Calculated properties

compound  case  method  work function φ [eV]  measured
L21 Ni2MnGa(110)  -  r²SCAN  4.67  -
alpha-diplatinum silicide(001)  -  r²SCAN  5.07  Pt2Si (I4/mmm): work function 5.6 eV (approximate mid-value of reported values)
RhPt2Bi4  (001)-oriented film, thickness ≈ 12 Å, indices referred to the ordered cell, Sb substituted for the outermost Bi  r²SCAN  4.70  -
BaInP  (100)-oriented film, thickness ≈ 8 Å, indices referred to the ordered cell, Ca substituted for the outermost Ba  r²SCAN  3.83  -